formula & space group & theory & remark & result \\
\hline
platinum palladium silicide PtPdSi2 & Pmn21, no. 31 & PBE & - & volume of the unit cell (Z = 2) 121.7 Å³ \\
palladium bismuth aluminum chloride Pd3Bi2AlCl2 & I-4m2, no. 119 & r2SCAN+rVV10 & - & volume of the unit cell (16 atoms) 348.5 Å³ \\
Hf-Au-In compound HfAu2In & Fm-3m, no. 225 & LDA & - & volume of the unit cell 292.3 Å³; number of formula units Z 4 \\
Y-Ga compound YGa & Pnma, no. 62 & r2SCAN & - & volume of the unit cell (8 atoms) 190.6 Å³ \\
C10H10Cl2CdN6O2 & P-1, no. 2 & HSE06+D3 & - & volume of the unit cell 337.3 Å³; number of atoms in the cell 31 \\
Cs3MnCl5 & I4/mcm & r2SCAN+U+rVV10 & - & volume of the unit cell (36 atoms) 1216 Å³ \\
Mg4MnSe2Te3 & Imm2 & PBEsol & not the ground state & volume of the unit cell 594.1 Å³; number of atoms in the cell 20; volume per atom 29.70 Å³ \\
ScZr4Cd & Cmmm & HSEsol & doubtful: it relaxed to a cell whose proportions differ from the given one's by over 8% & volume of the unit cell 270.0 Å³; number of formula units Z 2 \\